α-PtO2 (P-3m1) by r2SCAN+rVV10 -> magnetic moment 0.00 μB/formula unit
ReF$_6$ (No. 148) by SCAN+rVV10 (remark: another spin order may be lower) -> total moment μ$_{tot}$ 1.00 μB per formula unit
WCr2Be4B4 (I4/mmm) by DFT-r2SCAN (remark: the magnetic order is undecided) -> magnetic moment per formula unit 0.00 μB
Fe$_2$SiP (No. 31) by DFT-r2SCAN -> magnetic moment per formula unit 0.00 μB
Cs$_3$TlTe$_2$O$_6$ (No. 147) by DFT-HSE06 -> magnetic moment 0.00 μB per formula unit
Be$_2$Ca$_3$Ge$_4$ (No. 12) by DFT-r2SCAN -> total spin moment 0.00 μB per formula unit
PaRbCsF$_7$ (No. 67) by r2SCAN+rVV10 -> total moment μ$_{tot}$ 0.00 μB per formula unit
Ir$_4$Re$_3$ (No. 176) by DFT-r2SCAN -> total spin moment 0.00 μB/formula unit
Al$_3$Fe$_2$Si (No. 227) by DFT-r2SCAN -> net moment 0.00 μB/formula unit
Al$_2$FePd$_6$ (No. 69) by DFT (LDA) (remark: another spin order may be lower) -> total magnetic moment 3.73 μB per formula unit
ZrZn$_3$Sb$_8$O$_{17}$ (No. 1) by r2SCAN+rVV10 -> total spin moment per formula unit 0.00 μB
AlV$_3$C$_2$ (No. 194) by DFT-r2SCAN -> total spin moment per formula unit 0.00 μB
Cr4MnSi3 (I4/mcm) by DFT-PBE (remark: another spin order may be lower) -> total moment μ$_{tot}$ 6.25 μB per formula unit
Ta$_3$Hf$_2$Cr$_3$C$_8$ (No. 10) by DFT-r2SCAN (remark: another spin order may be lower) -> magnetic moment per formula unit 6.79 μB
Pb$_{26}$Hg (No. 225) by DFT-r2SCAN -> net moment per formula unit 0.00 μB
Ni8Cu6Sb5 (I-4) by DFT-r2SCAN -> magnetic moment per formula unit 0.00 μB